First-principles data

Task: estimate the HISS result for PbGeSn2Se3Te (space group Amm2, orthorhombic) (remark: doubtful: it includes the strain energy of another functional's geometry).
Answer: E_mix (ref. Pb2Sn2Se3Te and Ge2Sn2Se3Te, both Amm2) -6.487 meV/atom